When Tl2AuCl4 (P4/mmm, no. 123) is calculated with r2SCAN+rVV10, the electron mass (in the ab plane) is 5.5 m_e. We ran r2SCAN+U on ZnNiF4 (Cmmm, no. 65) and found that its electron mass (along c) is 0.47 m_e, its electron mass (along b) is 0.49 m_e and its electron mass (along a) is 0.50 m_e. We ran r2SCAN+rVV10 on BeSnSb2 (I-42d, no. 122) and found that its electron mass (in the ab plane) is 0.21 m_e and its electron mass (along c) is 0.78 m_e. When Ag3Ga2AlSe6 (I-4) is calculated with r²SCAN, the electron mass (in the ab plane) is 0.14 m_e and the electron mass (along c) is 0.13 m_e. When RbHf2Br9 (P2/c, no. 13) is calculated with r2SCAN+rVV10, the electron mass (at 10° from the normal to the bc plane) is 1.7 m_e, the electron mass (at 10° from c) is 3.5 m_e and the electron mass (along b) is 7.1 m_e. We ran r2SCAN+rVV10 on Ba3BeZr6Cl18 (R-3c, no. 167) and found that its electron mass (in the ab plane) is 14 m_e and its electron mass (along c) is 2.4 m_e. We ran r2SCAN+U+rVV10 on cesium hexachlorotungstate(V) (R-3, no. 148) and found that its electron mass (in the ab plane) is 17 m_e and its electron mass (along c) is 12 m_e. We ran r²SCAN on BaLaCdNbO6 (P1, no. 1) and found that its electron mass (at 5° from [110]) is 1.0 m_e, its electron mass (at 14° from [101]) is 2.7 m_e and its electron mass (at 14° from [011]) is 4.8 m_e.